First-principles data

Compound	Space group	System	Method	Remark	Result
SrAuSi	P213	-	r2SCAN	-	occupation n_5d per Au atom 9.6; DOS-weighted average of E − E<sub>F</sub> over occupied Au 5d states -5.42 eV; occupation n_3p per Si atom 3.6; DOS-weighted average of E − E<sub>F</sub> over occupied Si 3p states -2.67 eV
CaS2C2O6F6	R-3	sheet, 1 layer	r²SCAN+D3(BJ)	-	energy of cleavage 0.10 J m-2
I-42d ZnSnSb2(110) on F-43m InAs(110)	-	-	HSE06	not checked against measurements	valence band offset ΔE<sub>v</sub> (positive if lower in InAs) 0.65 eV; conduction band offset ΔE<sub>c</sub> (positive if lower in InAs) 0.72 eV
Cd<sub>3</sub>Zn<sub>4</sub>Se<sub>7</sub>	R3m	(0001)-plane biaxial strain: +1%	HSE06	-	calculated bandgap 1.72 eV